Simulation summary

Ta₂RuCu (I4/mmm, No. 139) / PBEsol / resistivity times mean free path, ρλ (mean over directions): 8.075 10⁻¹⁶ Ω m² / resistivity times mean free path, ρλ (in the basal plane): 8.108 10⁻¹⁶ Ω m² / resistivity times mean free path, ρλ (along c): 8.010 10⁻¹⁶ Ω m² / Poisson's ratio (Hill average): 0.381